formula	symmetry	method	result
GaRhO3	R-3	r2SCAN meta-GGA	total magnetization per formula unit 0.00 μ_B
BaAu₂Cd₅	Immm	r2SCAN meta-GGA	net moment per formula unit 0.00 μB